The (001) surface of K2UO4 in I4/mmm (6.6 Å film) was studied in HSE12, where its surface electron affinity equals 0.49 eV.
Within r2SCAN+rVV10, the (101̄16) facet of ordered ZnTe₀.₂₅Se₀.₇₅ in R3m (outermost layer Zn₄TeSe₃, subsurface Zn₄TeSe₃, from the bulk band edges) is found to have a surface electron affinity of 4.18 eV.
The (010) facet of CaMgOS in Pca2₁ (outermost layer CaS, subsurface MgO, from the bulk band edges) was studied in HSE06, where its surface electron affinity equals 1.62 eV.
The (101) facet of K₆Pb₂O₅ in P1̄ (outermost layer KPbO, subsurface O, from the bulk band edges) was studied in HSE06, where its surface electron affinity equals 0.96 eV.
The (112̄0) facet of ordered Sr₀.₅Ca₀.₅AgAs in P3̄m1 (8.9 Å film) was studied in HSE06, where its surface electron affinity equals 3.18 eV.
Within HSE06, the (111) facet of BaS₃ in P2₁2₁2 (outermost layer S, subsurface BaS, from the bulk band edges) is found to have a surface electron affinity of 3.07 eV.
The (001) surface of CuMnCrO4 in Imma (ending in 2 O over 2 Cr, from the bulk band edges) was studied in r2SCAN, where its surface electron affinity equals 4.39 eV.
Within HSE06, the (110) surface of Ba4Ti3O10 in Fmm2 (ending in half a plane of O over half a plane of O, BaO, Ti, half a plane of O and BaO, from the bulk band edges) is found to have a surface electron affinity of 2.50 eV.
The (101̄1) facet of Sr₃MgPtO₆ in R3̄c (outermost layer Sr, subsurface O, from the bulk band edges) was studied in HSE06, where its surface electron affinity equals 0.27 eV.
The (110) facet of AuSbTe in C2/c (outermost layer AuTe, subsurface Sb, from the bulk band edges) was studied in r2SCAN+rVV10, where its surface electron affinity equals 4.60 eV.
Within r2SCAN, the (010) facet of La(H₂PO₂)₃ in P1̄ (outermost layer HO, subsurface H, from the bulk band edges) is found to have a surface electron affinity of 1.10 eV.
Within HISS+SOC, the (010) facet of ScBi₃Se₆ in P2₁/m (8.0 Å film) is found to have a surface electron affinity of 4.64 eV.